Computed values

* RuAl2B2 (space group P4/mbm): PBEsol+DMFT electronic heat capacity coefficient γ 3.020 mJ/(mol K²)
* MnFe3N4 (space group Pmm2): PBEsol+DMFT electronic heat capacity coefficient γ 35.944 mJ/(mol K²)
* Ti3Co2PtGe3 (space group R32): PBEsol+DMFT electronic heat capacity coefficient γ 31.185 mJ/(mol K²)
* cobalt sesquiselenide (Co2Se3) (space group P2_1/m), -0.5% [001] uniaxial strain: PBEsol+DMFT electronic heat capacity coefficient γ 8.550 mJ/(mol K²)
* spinel MgTi2O4, +3% (110) biaxial strain, out-of-plane dimension fixed: PBEsol+DMFT electronic heat capacity coefficient γ 27.370 mJ/(mol K²)
* Ti5Pt3 (space group P4/mmm): PBEsol+DMFT electronic heat capacity coefficient γ 21.440 mJ/(mol K²)
* Ti2TaSn (space group Cmcm): PBEsol+DMFT electronic heat capacity coefficient γ 10.056 mJ/(mol K²)
* Nb6V7 (space group R-3m): PBEsol+DMFT electronic heat capacity coefficient γ 49.09 mJ/(mol K²)
* MoWPt4Ni3 (space group Cm): PBEsol+DMFT electronic heat capacity coefficient γ 13.392 mJ/(mol K²)
* Ta5Rh (space group P4/mmm), (110) face, slab thickness = 4.6 Å: PBEsol+DMFT electronic heat capacity coefficient γ 26.172 mJ/(mol K²)
* TiPt3Al5 (space group Imm2), +1% uniaxial strain along [100]: PBEsol+DMFT electronic heat capacity coefficient γ 13.464 mJ/(mol K²)
* HfTiAg (space group P4/nmm): PBEsol+DMFT electronic heat capacity coefficient γ 5.280 mJ/(mol K²)
* CuAl2-type iron digermanide (FeGe2), +3% shear, axes [110] and [001]: PBEsol+DMFT electronic heat capacity coefficient γ 25.824 mJ/(mol K²)
* ZrNbC (space group P-62m): PBEsol+DMFT electronic heat capacity coefficient γ 7.179 mJ/(mol K²)
* Mg2Fe3Ga (space group R-3m): PBEsol+DMFT electronic heat capacity coefficient γ 98.88 mJ/(mol K²)
* CaRhSi (space group P4/nmm): PBEsol+DMFT electronic heat capacity coefficient γ 3.417 mJ/(mol K²)
* ScZrTiAl (space group P4/nmm), (100) face, slab thickness = 4.2 Å: PBEsol+DMFT electronic heat capacity coefficient γ 15.700 mJ/(mol K²)
* Ti4CrAlC2 (space group P-6m2), (11-20) surface, 4.5 Å film: PBEsol+DMFT electronic heat capacity coefficient γ 23.904 mJ/(mol K²)
* MnFeCoNi (space group I-4m2), at 6 GPa: PBEsol+DMFT electronic heat capacity coefficient γ 58.52 mJ/(mol K²)
* IrPd2Zn (space group I4/mmm): PBEsol+DMFT electronic heat capacity coefficient γ 11.296 mJ/(mol K²)
* BaIrRh2In4 (space group R-3m): PBEsol+DMFT electronic heat capacity coefficient γ 10.584 mJ/(mol K²)
* RhRu7 (space group Fm-3m): PBEsol+DMFT electronic heat capacity coefficient γ 23.784 mJ/(mol K²)
* BaMnCoP2, (100) film, about 8 Å thick, with Cu for the outermost Mn: PBEsol+DMFT electronic heat capacity coefficient γ 13.390 mJ/(mol K²)
* Cr3Fe (space group Cmcm), under biaxial strain of -1.6% in the (001) plane: PBEsol+DMFT electronic heat capacity coefficient γ 44.72 mJ/(mol K²)